Simulation summary

[Boltzmann equation in r2SCAN+U] mullite-type YMn2O5, temperature: 100 (remark: without scattering by spins): average lattice thermal conductivity at 100 K from the Boltzmann transport equation with r2SCAN+U = 59.20 W/(m K), smallest principal value of the lattice thermal conductivity tensor at 100 K from the Boltzmann transport equation with r²SCAN+U = 42.37 W/(m K), κL,max/κL,min at 100 K from the r²SCAN+U phonon BTE = 1.74